Calculated properties

r²SCAN run on LiNb₂O₅ [Cmcm] finished: mean phonon frequency = 363 cm⁻¹, Debye temperature ΘD based on the mean phonon frequency ⟨ω⟩ = 697 K, largest gap in the phonon spectrum = 51 cm⁻¹, zero-point vibrational energy (ZPVE) = 67.6 meV/atom, cv at 298 K = 0.557 J/(g K)
r²SCAN run on Ga4As3N [P-43m] finished: average linear thermal expansion coefficient at 100 K = 3.1 ppm/K, average linear thermal expansion coefficient at 200 K = 6.1 ppm/K, average linear thermal expansion coefficient at 300 K = 7.2 ppm/K, average linear thermal expansion coefficient at 400 K = 7.7 ppm/K, average linear thermal expansion coefficient at 500 K = 8.0 ppm/K, average linear thermal expansion coefficient at 700 K = 8.2 ppm/K
r2SCAN+rVV10 with HSE06 band edges run on MgCdSe₂ [R3m], substitutional Li impurity at the Mg site, at the defect's most favorable μ limit (remark: further charges may be stable) finished: formation energy ΔEf with the Fermi level at the center of the bandgap = 0.30 eV
r2SCAN with the coupling to phonons run on TiV₂C₃ [P2₁/m], spin-orbit: if heavy finished: γ (r2SCAN, with SOC correction if any) = 9.43 mJ/(mol K²)
GGA-PBEsol run on CaSeO₃ [P2₁/c], (010)-plane biaxial strain: +1.5%, cell clamped out of plane (remark: doubtful) finished: hole effective mass (harmonic mean over directions) = 3.472 m_0
r2SCAN+SOC run on Sr₂RuH₆ [Fm3̄m], free holes (remark: The holes are so heavy that they may hop rather than move in bands, which the calculation assumes) finished: thermopower at 600 K for a doping level of 1e+18 cm⁻³ = 908 μV/K, thermopower at 600 K for a doping level of 1e+19 cm⁻³ = 710 μV/K, thermopower at 600 K for a doping level of 1e+20 cm⁻³ = 512 μV/K, thermopower at 600 K for a doping level of 1e+21 cm⁻³ = 317 μV/K
r2SCAN+rVV10 run on Ag₃SnSe₂S₂ [C2], (100) face, half a plane of Ag termination above Se finished: surface energy = 0.43 J m⁻²
r²SCAN run on Si, substitutional Pt adjacent to the C interstitial (remark: Pt_Si–C_i(0) can rearrange into a lower defect; the host may rearrange around Pt_Si–C_i(0); Pt_Si–C_i can rearrange into a lower defect) finished: Eb (positive if bound) for (Pt(Si)–Cᵢ)[0] formed from Pt(Si)[0] + Cᵢ[0] = 1.52 eV
r²SCAN run on Mg2Pt9Bi [P4/mmm] finished: ρλ along the worst axis = 27.5 ×10⁻¹⁶ Ω m²
LDA run on Cd₂Hg₃ZnS₆ [P3m1], substitutional As impurity at the S site (site 5 of 6), substitution level 1/24 (remark: doubtful: it includes the strain energy of another functional's geometry) finished: substitutional energy = 2.04 eV
r2SCAN+U run on FeB₂O₄ [P1̄], (011) face, B termination above 2 O, from the bulk band edges finished: surface ionization potential (IP) = 5.60 eV
r²SCAN run on BaI2F8 [I-4] finished: ΔE_hull = 44 meV/atom, E_coh per atom = 3.25 eV atom⁻¹, ρ_calc = 4.26 g/cc, formation energy per atom including spin-orbit coupling = -2.200 eV atom⁻¹
rVV10 run on ZnMnSi [P4/nmm] (remark: not the ground state) finished: mean density of states in a window of roughly ±0.2 eV centred on EF = 0.520 states/eV per atom, spin polarisation of the electronic states near the Fermi level = -8.20 %, largest local magnetic moment (spin contribution) = 1.737 μB
r²SCAN run on BaYb(CN₂)Cl₂ [Cm] finished: computed lowest direct bandgap = 0.80 eV, computed band gap with SOC = 0.34 eV
r²SCAN run on Cs₂H₂As₂O₇ [C2/c] finished: per-atom electron population of the occupied As(4p) states = 1.3, VBM-referenced center of mass of the occupied As 4p partial DOS = -4.24 eV, per-atom electron population of the occupied O(2p) states = 5.0, VBM-referenced center of mass of the occupied O 2p partial DOS = -2.03 eV
r2SCAN+rVV10 with HSE06 band edges run on PbS(100)/BeO(101̄0) finished: valence band step from the substrate to the film = 3.66 eV, conduction band step from the substrate to the film = -5.49 eV
GGA-PBEsol run on stannite-type Cu₂HgSiTe₄, (110)-plane biaxial strain: +3%, cell clamped out of plane finished: lowest q = 0 optical phonon frequency ν_opt (minus sign if imaginary) = 37.67 cm⁻¹
r²SCAN run on Ag₄Bi₂O₅ [Pnna], (101) face, BiO termination above O, from the bulk band edges finished: surface electron affinity χ = 3.01 eV
r2SCAN+rVV10 shifted to the HSE06 gap run on Sr2PbTe3 [Immm] finished: long-wavelength refractive index = 2.86, high-frequency dielectric constant ε∞ = 8.15, n at 589 nm = 3.59, long-wavelength birefringence = 0.287, birefringence at 589 nm = 1.332, optical absorption edge at 1 μm⁻¹ (direct transitions only) = 2.21 eV
r2SCAN shifted to the HSE06 gap run on eulytine (Bi₄Si₃O₁₂) finished: optical absorption edge at 10 μm⁻¹ (direct transitions only) = 5.57 eV, direct contribution to the absorption coefficient at 589 nm = 0.00 per μm, η_max of an ideal 0.5 μm thick solar cell (direct transitions only) = 0.0 %
SevenNet-0 (machine-learned potential) run on Co2CuAl3 [Cmmm] finished: cell volume per atom = 12.2 Å³ per atom
r²SCAN run on ZrTiIr₂Sb₂ [Pm] finished: energy separation between the two highest valence bands = 0.00 eV
r²SCAN run on TiWN2 [P3m1], neutral N vacancy (next to 4 Ti), 32-atom cell finished: mean outward relaxation of the nearest neighbours around the defect = 0.012 angstrom, displacement d_max of the most displaced host atom = 0.404 angstrom
r²SCAN run on NaBa₄CuO₄(CO₃)₂ [I4̄2m] finished: conduction-band Fröhlich electron–phonon coupling constant = 5.77, hole Fröhlich coupling constant = 7.63, mean longitudinal optical phonon energy = 36 meV
r²SCAN run on ZrPd₂Al₃ [P6/mmm] finished: bulk elastic modulus = 146 GPa
r²SCAN run on VNi4P16 [C2/c], (100) surface, ending in 2 P over P finished: E_vac − EF = 5.29 eV
r²SCAN run on Ho₂Pt [Pnma] finished: DOS at EF with SOC = 0.88 per eV per atom
r²SCAN run on Pd₅AgP [P4/mmm] finished: ωp (E ∥ a) = 5.0 eV, Drude plasma energy ħω_p in the c direction = 4.8 eV
r²SCAN run on ZrNiRhPd [Pmmm] finished: abs(CQ) for Pd = 108 MHz, highest Pd NQR frequency = 29.9 MHz
r2SCAN+rVV10 run on C14H12CuN4O4 [C2/c] finished: shear modulus = 9.9 GPa, Young's modulus E = 25.7 GPa, transverse contraction ratio = 0.30, ρ_calc = 1.77 g/cc, K = 18.0 GPa, universal anisotropy index A^U = 7.5
r²SCAN run on Mg₂Rh₆C [Fm3̄m] finished: unscreened free-carrier plasma energy ħω_p = 4.73 eV, lowest bulk plasmon energy = 16.90 eV, quasi-static Q_LSPR (−ε1/ε2) at 633 nm = 0.90, solar absorptivity of the opaque material = 30 %, T_vis of a 10 nm film = 30 %, mean imaginary part of the interband dielectric function from 800 to 2500 nm = 64
r2SCAN+U+rVV10 run on BiTi₂O₅ [C2/m] finished: magnetic moment = 0.00 μB/atom